Calculated properties

Q: What does r2SCAN give for VO2 (P-3m1, trigonal)?
A: The unit cell volume (Z = 1) is 33.78 Å³.

Q: What does r2SCAN+D3(BJ) give for β-GaSe?
A: The volume of the conventional unit cell is 196.2 Å³, the number of formula units Z is 4 and the volume per atom is 24.53 Å³.

Task: estimate the PBEsol result for Sr7Mg16RhP16 (Cm, monoclinic).
Answer: unit cell volume (Z = 2) 1800 Å³

Q: What does r2SCAN give for Nb12WC13 (R-3, rhombohedral)?
A: The unit cell volume (hexagonal axes, Z = 3) is 872.0 Å³.

Task: estimate the PBEsol result for ScAlGa2O6 (R3).
Answer: volume of the unit cell (hexagonal axes) 295.2 Å³ and number of formula units Z 3

Task: estimate the HSE06 result for Ba3GeO5 (I4/mcm, tetragonal).
Answer: volume of the unit cell (36 atoms) 623.2 Å³

Task: estimate the EAM (force field) result for PtCu2Al3 (P-3m1, trigonal).
Answer: unit cell volume 82.50 Å³ and number of atoms in the cell 6

Task: estimate the r2SCAN+rVV10 result for V2OF8 (P2/c, monoclinic).
Answer: volume of the conventional unit cell 564.5 Å³ and number of formula units Z 4

Task: estimate the r2SCAN result for Li2AuSn2 (I4_1/amd, tetragonal).
Answer: unit-cell volume 427.8 Å³, number of atoms in the cell 20 and volume per atom 21.39 Å³

Q: What does r2SCAN+rVV10 give for Mo2Ta2S5Te3 (P3m1)?
A: The unit-cell volume is 256.1 Å³ and the number of formula units Z is 1.

Q: What does PET-OMat-S (machine-learned potential) give for Cu4MgHgSn2Se4Te4 (Amm2, orthorhombic)?
A: The conventional cell volume is 893.2 Å³ and the number of formula units Z is 2.

Q: What does r2SCAN give for PdNi3Si4 (Pm)?
A: The cell volume is 101.2 Å³ and the number of atoms in the cell is 8.

Q: What does r2SCAN give for PbZn2SnSe4 (Pmmm, orthorhombic)?
A: The cell volume V (8 atoms) is 190.3 Å³.

Q: What does PET-OMat-S (machine-learned potential) give for MgCuO2 (P-6m2, hexagonal)?
A: The unit-cell volume is 44.72 Å³ and the number of atoms in the cell is 4.

Q: What does r2SCAN give for CrTi2N3 (Immm, orthorhombic)?
A: The unit cell volume (12 atoms) is 111.6 Å³.

Q: What does r2SCAN give for ordered Zr0.25Ti0.75GeSi (C222, orthorhombic)?
A: The cell volume V (24 atoms) is 372.8 Å³.

Task: estimate the BEEF-vdW result for BaGd3Pt4 (Pmmn, orthorhombic).
Answer: unit cell volume (16 atoms) 407.0 Å³

Task: estimate the PBE result for B1 YAs.
Answer: unit cell volume 197.7 Å³ and number of atoms in the cell 8

Q: What does TPSS give for Sr2AlFeO6 (Fm-3m, cubic) (remark: not the ground state)?
A: The cell volume V is 435.7 Å³ and the number of atoms in the cell is 40.

Task: estimate the r2SCAN result for K3Na(TeO3)2 (P-3, trigonal).
Answer: volume of the conventional unit cell 226.9 Å³, number of formula units Z 1 and volume per atom 18.91 Å³

Q: What does PBEsol give for CsNaMg2As2 (P4mm)?
A: The cell volume (6 atoms) is 170.1 Å³.

Q: What does r2SCAN give for ordered CaPdRuSi0.5Ge1.5 (C2, monoclinic)?
A: The volume of the conventional unit cell (20 atoms) is 356.6 Å³ and the volume per atom is 17.83 Å³.

Q: What does r2SCAN give for Ca2Pd2Ag (Immm)?
A: The unit cell volume is 218.1 Å³ and the number of formula units Z is 2.

Task: estimate the rigid-ion Morse (force field) result for HT-clinoenstatite MgSiO3.
Answer: cell volume V (40 atoms) 441.6 Å³ and volume per atom 11.04 Å³